Computed values

| Formula | Symmetry | Case | Functional | Phononic part of the thermal conductivity for heat flow along the crystallographic a axis [W/mK] | Lattice contribution to the b-axis thermal conductivity [W/mK] | κ_lat (c axis) [W/mK] |
|---|---|---|---|---|---|---|
| barium cadmium pyrophosphate (BaCdP₂O₇) | P1̄, no. 2 | calculated at 300 K | r²SCAN | 1.4 | 0.97 | 1.1 |